DFT results

- ScCu$_{2}$O$_{4}$ [I4$_{1}$/a]: r2SCAN cell volume 275.8 Å³, number of formula units Z 4